First-principles data

Formula, Symmetry, Theory, Remark, Result
KTlMn2Cl6, C2/c, r²SCAN+U+rVV10, -, E_above_hull 90 meV atom⁻¹; D_calc 3.23 g cm⁻³; formation energy E_f calculated with spin–orbit coupling (SOC) -1.591 eV/atom
Ba3V4(PO4)6, P2_1, r²SCAN+U, -, E_above_hull 0.0 meV atom⁻¹; D_calc 4.03 g cm⁻³
Bi2O3(SeO4), P1, r2SCAN, -, E_above_hull 201 meV atom⁻¹; cohesive energy Ec 3.49 eV/atom; D_calc 6.94 g cm⁻³; formation energy E_f calculated with spin–orbit coupling (SOC) -0.693 eV/atom
Ba2Ir4Sn5, Cmcm, r2SCAN, -, E_above_hull 0.0 meV atom⁻¹; cohesive energy Ec 4.96 eV/atom; D_calc 10.14 g cm⁻³; formation energy E_f calculated with spin–orbit coupling (SOC) -0.499 eV/atom
Gd5Mo2O12, P1, r²SCAN+U, -, E_above_hull 0.0 meV atom⁻¹; D_calc 7.43 g cm⁻³
TlNdBr4, C2/c, r²SCAN+rVV10, 4f levels left out, E_above_hull 102 meV atom⁻¹; D_calc 4.78 g cm⁻³; formation energy E_f calculated with spin–orbit coupling (SOC) -1.665 eV/atom